[r2SCAN] O6PdPr2Zn [No. 148]: cell volume V (hexagonal axes, 30 atoms) = 362.5 Å³
[r2SCAN] BaSrZn2 [No. 123]: cell volume V = 126.4 Å³, number of formula units Z = 1
[r2SCAN] CdMg2O6Te [No. 146]: unit cell volume (hexagonal axes, Z = 3) = 343.8 Å³
[r2SCAN] Ba2GaPSn [No. 11]: conventional cell volume (Z = 2) = 350.1 Å³
[r2SCAN] KPO3 [Pnma]: volume of the unit cell = 322.8 Å³, number of atoms in the cell = 20
[mBEEF] As2GeO8Sr [No. 12]: unit-cell volume = 322.5 Å³, number of atoms in the cell = 24
[r2SCAN] Sb2Ti5Zn [No. 140]: unit cell volume = 562.2 Å³, number of atoms in the cell = 32, volume per atom = 17.57 Å³
[r2SCAN+rVV10] As6Pt9Te2 [No. 225]: unit-cell volume = 1417 Å³, number of formula units Z = 4, volume per atom = 20.84 Å³
[SOGGA] TaPdAl [I4mm]: conventional cell volume = 90.82 Å³, number of formula units Z = 2, volume per atom = 15.14 Å³
[PBEsol] LaAuGe [P-6m2]: unit cell volume = 69.77 Å³, number of atoms in the cell = 3
[HSE06] Nb(BO3)(TeO3) [Pc]: volume of the conventional unit cell = 276.7 Å³, number of atoms in the cell = 18
[r2SCAN] AgF6GaNa [No. 102]: volume of the conventional unit cell = 233.3 Å³, number of atoms in the cell = 18
[LDA] zinc-blende AlP: unit cell volume (Z = 4) = 160.0 Å³, volume per atom = 20.00 Å³
[PBEsol] WMoC [Pca21]: unit cell volume (Z = 4) = 146.8 Å³
[PBEsol] AlGa2LuO6 [No. 146]: unit cell volume (hexagonal axes, 30 atoms) = 310.2 Å³
[PET-OMAD-S (machine-learned potential)] insoluble anhydrite (CaO4S): unit cell volume (Z = 4) = 303.2 Å³, volume per atom = 12.63 Å³
[PBE] AlAs2BiGa2 [No. 119]: cell volume (Z = 2) = 319.6 Å³
[r2SCAN] Cr2RhC [R-3m]: cell volume V (hexagonal axes, Z = 3) = 133.8 Å³, volume per atom = 11.15 Å³
[r2SCAN] CLaSnY2 [No. 123]: cell volume = 126.1 Å³, number of atoms in the cell = 5
[PBEsol] BaPbSe6Sn2 [No. 123]: unit-cell volume = 287.7 Å³, number of atoms in the cell = 10
[LDA] zinc-blende AlAs: cell volume = 177.9 Å³, number of atoms in the cell = 8
[PET-MAD-S 1.6 (machine-learned potential)] GePbTe6 [No. 123]: unit-cell volume (8 atoms) = 255.6 Å³
[r2SCAN+rVV10] SbSc5Te5 [No. 12]: unit-cell volume (22 atoms) = 594.4 Å³
[HSE06] Cu2Mg4Pd [No. 166]: cell volume (hexagonal axes) = 370.5 Å³, number of atoms in the cell = 21
[r2SCAN] Cu2Se2Sr [No. 62]: volume of the unit cell (Z = 4) = 408.2 Å³
[PBEsol] AgMgY [No. 189]: cell volume V (Z = 3) = 204.6 Å³, volume per atom = 22.73 Å³
[r2SCAN] Ba4Cu5Nd2O14Ta [No. 123]: volume of the unit cell (Z = 1) = 369.5 Å³
[PBEsol] CaLa2SnO6 [R3]: volume of the unit cell (hexagonal axes, Z = 3) = 433.0 Å³, volume per atom = 14.43 Å³
[HSE06+D3] ClF5 [No. 36] (remark: doubtful: two programs disagree under rev-vdW-DF2): cell volume V (24 atoms) = 346.2 Å³
[r2SCAN] Y3GeS6 [Cmc21]: cell volume (Z = 4) = 930.8 Å³
[HSEsol] Cs7I24Pd4Tl [No. 121]: unit cell volume (Z = 2) = 2866 Å³
[r2SCAN+D4] As8Cl2S9 [No. 1]: cell volume V = 508.6 Å³, number of atoms in the cell = 19